Calculations on the orthorhombic IrCuO4 (110) surface [Cmmm, #65] (terminated by half a layer of Cu, with O beneath) with r2SCAN yield a sphere-integrated magnetic moment of the topmost copper atoms of 0.15 μ_B and a sphere-integrated magnetic moment of the topmost iridium atoms of 0.14 μ_B.
Calculations on calcite-type indium borate (for T = 300 K) with r2SCAN yield an a-axis lattice thermal conductivity of 17 W/(m·K), a lattice contribution to the b-axis thermal conductivity of 17 W/(m·K) and a lattice thermal conductivity along [001] of 17 W/(m·K).
Calculations on amorphous Al0.5Si0.5N1.17 on single-layer WSe2 with dielectric-dependent PBE0 (remark: a learned potential made the glass; this method failed its lab check) yield a computed dielectric film band gap (Eg) of 4.263 eV.
Calculations on orthorhombic CuFeTi3 [Fmmm, #69] with r2SCAN yield a DOS near EF (about ±0.2 eV) of 1.012 states/eV per atom.
With r2SCAN, we obtain for Cu2CaSiSe4 [I-42m] a lowest optical phonon frequency at Γ (imaginary shown as negative) of 38.89 cm⁻¹.
With r2SCAN, we obtain for orthorhombic Ni4Zr2ScGe2Si2 [Immm, #71] an unscreened Drude plasma energy of 2.37 eV, a minimum Drude plasma frequency over polarization directions of 1.49 eV, an energy of the lowest plasmon mode of 17.76 eV, a solar absorptance αs (opaque) of 49 %, a T_lum (film thickness 10 nm) of 23 % and a spectral width of the indefinite-permittivity range of 0.00 eV.
Calculations on monoclinic MnGeTe4 [C2/m, #12] with HSE06 (remark: doubtful: it includes the strain energy of another functional's geometry) yield an E_f of -0.1 eV atom⁻¹.
Calculations on trigonal PuInMnCl6 [P-31c, #163] with r2SCAN+U yield a V/N of 31 Å^3/atom.
With r2SCAN, we obtain for orthorhombic InYLa3 [Cmcm, #63] an electron occupation of the 5s subshell per indium atom of 1.2, an indium 5s band centre (filled states only, Fermi level at zero) of -5.35 eV, an electron occupation of the 5p subshell per indium atom of 2.2 and an indium 5p band centre (filled states only, Fermi level at zero) of -1.44 eV.
With HSE06 + SOC, we obtain for conduction-band electrons in orthorhombic MgSrGe [Pnma, #62] a thermoelectric power at 900 K and a carrier density of 1e+18 cm⁻³ of -98 μV K⁻¹, a thermoelectric power at 900 K and a carrier density of 1e+19 cm⁻³ of -233 μV K⁻¹, a thermoelectric power at 900 K and a carrier density of 1e+20 cm⁻³ of -272 μV K⁻¹ and a thermoelectric power at 900 K and a carrier density of 1e+21 cm⁻³ of -136 μV K⁻¹.
Calculations on the cubic Pt7Ni (111) surface [Fm-3m, #225] with r2SCAN (remark: on the NiPt3 side of (111), O next to Ni and Pt, H to Pt) yield a r2SCAN dissociative adsorption energy of H2O (adjacent fragments) of -0.19 eV.
Calculations on orthorhombic perovskite calcium zirconate (ε_[010] = +0.8%, uniaxial) with r2SCAN yield an optical transition energy (median) of 8.717 eV, a total energy per atom referenced to zero strain of 0.573 meV atom⁻¹ and a stress along the uniaxial loading direction (positive for tension) of 1.992 GPa.